First-principles data

PET-OMAD-S (machine-learned potential) gives InAl2P2Bi [P3m1] a unit cell volume of 148.8 Å³ and a number of atoms in the cell of 6.